Simulation summary

TiTaTe4 [P2/m]; r2SCAN+rVV10; cell volume V: 167.9 Å³; number of atoms in the cell: 6
YTeCl [P4/nmm]; vdW-DF2; cell volume V: 165.3 Å³; number of atoms in the cell: 6
magnesium ruthenium germanide (MgRu2Ge) [Fm-3m]; r²SCAN; cell volume V (16 atoms): 221.1 Å³
Mg2SnGeO6 [R3]; GGA-PBE; cell volume V (hexagonal axes): 320.3 Å³; number of formula units Z: 3